Calculated properties

TaMoS3Te in P3m1, +1% biaxial strain in the (0001) plane | r²SCAN+D3(BJ) | lowest optical-branch frequency at the BZ center (negative for an imaginary mode) 24.98 cm^-1
Rb3RhH6 in Fm-3m, -2.4% uniaxial strain along [110], other dimensions held | DFT-PBEsol | lowest optical-branch frequency at the BZ center (negative for an imaginary mode) 77.76 cm^-1 | average high-frequency dielectric constant 3.595 | polarization-averaged long-wavelength refractive index 1.896
In6PAs4Sb in P3m1 | PET-OMAD-S (machine-learned potential) | lowest optical-branch frequency at the BZ center (negative for an imaginary mode) 18.51 cm^-1 | mean κ_lat (T = 300 K) 6.992 W/(m·K) | lattice thermal conductivity perpendicular to the c axis at 300 K 7.815 W/(m·K) | phonon thermal conductivity along the c-axis at 300 K 5.347 W/(m·K) | Tr(κL)/3 at 300 K with zero isotopic mass variance 7.004 W/(m·K)
Ga2B2N3As in Cm | DFT-r2SCAN | lowest optical-branch frequency at the BZ center (negative for an imaginary mode) -300.1 cm^-1
Sr2AgAuO4 in C2/m | DFT-PBEsol | lowest optical-branch frequency at the BZ center (negative for an imaginary mode) 58.52 cm^-1
Ag2Co5 in I4/mmm | DFT-r2SCAN (remark: doubtful: it relaxed to a cell whose proportions differ from the given one's by over 8%) | lowest optical-branch frequency at the BZ center (negative for an imaginary mode) 79.23 cm^-1
TiIrP in P-62m | PET-MAD-S 1.6 (machine-learned potential) | lowest optical-branch frequency at the BZ center (negative for an imaginary mode) 72.94 cm^-1
TiNb2 in Cmmm | DFT-HSE06 | lowest optical-branch frequency at the BZ center (negative for an imaginary mode) 92.54 cm^-1
hcp Ag in P63/mmc, -2% biaxial strain in the (11-20) plane | DFT-HSE06 | lowest optical-branch frequency at the BZ center (negative for an imaginary mode) 71.89 cm^-1
Sc6TaSbO2 in Fm-3m | HSE12s | lowest optical-branch frequency at the BZ center (negative for an imaginary mode) 80.01 cm^-1
InGaBAlP4 in Pm, -3.6% uniaxial strain along [001], other dimensions held | DFT-r2SCAN | lowest optical-branch frequency at the BZ center (negative for an imaginary mode) 63.98 cm^-1
TiNbSn2As2 in P4mm | DFT-PBEsol | lowest optical-branch frequency at the BZ center (negative for an imaginary mode) 48.63 cm^-1
N3Cl (chlorine azide) in Cmc21, at 8 GPa | PET-OMAD-S+D3(BJ) (machine-learned potential) | lowest optical-branch frequency at the BZ center (negative for an imaginary mode) 109.9 cm^-1
BaHfP2O8 in P-3m1, -0.75% biaxial strain in the (0001) plane | DFT-r2SCAN | lowest optical-branch frequency at the BZ center (negative for an imaginary mode) -91.78 cm^-1 | average high-frequency dielectric constant 2.854 | polarization-averaged long-wavelength refractive index 1.689 | refractive index difference ne − no 0.009
Ba2Br5 in Ibam | DFT-PBEsol | lowest optical-branch frequency at the BZ center (negative for an imaginary mode) 41.58 cm^-1
Y6BiO12 in R-3 | MACE-MPA-0 (machine-learned potential) | lowest optical-branch frequency at the BZ center (negative for an imaginary mode) 107.1 cm^-1
PdAuAgIn in I-4m2 | HISS | lowest optical-branch frequency at the BZ center (negative for an imaginary mode) 87.57 cm^-1
wurtzite beryllium sulfide in P63mc | DFT-PBEsol | lowest optical-branch frequency at the BZ center (negative for an imaginary mode) 156.9 cm^-1 | mean κ_lat (T = 300 K) 149.0 W/(m·K) | lattice thermal conductivity perpendicular to the c axis at 300 K 153.0 W/(m·K) | phonon thermal conductivity along the c-axis at 300 K 141.0 W/(m·K) | Tr(κL)/3 at 300 K with zero isotopic mass variance 161.8 W/(m·K)
ordered MgBr0.5I1.5 in Pm, +1.5% uniaxial strain along [010] | DFT (LDA) | lowest optical-branch frequency at the BZ center (negative for an imaginary mode) 64.66 cm^-1
In5P3AsSb in Cm, +1.5% biaxial strain in the (001) plane | PET-MAD-S 1.6 (machine-learned potential) | lowest optical-branch frequency at the BZ center (negative for an imaginary mode) 44.66 cm^-1
Ba2LaAsO6 in Fm-3m | SOGGA | lowest optical-branch frequency at the BZ center (negative for an imaginary mode) 23.93 cm^-1
Cd4S2SeTe in R3m, +0.75% uniaxial strain along [1-100] | Stillinger-Weber (force field) | lowest optical-branch frequency at the BZ center (negative for an imaginary mode) 47.18 cm^-1
rock-salt BaO in Fm-3m, -0.5% biaxial strain in the (110) plane | DFT-PBEsol | lowest optical-branch frequency at the BZ center (negative for an imaginary mode) 92.09 cm^-1
ScIn3AlN5 in R3m | DFT-r2SCAN | lowest optical-branch frequency at the BZ center (negative for an imaginary mode) 55.47 cm^-1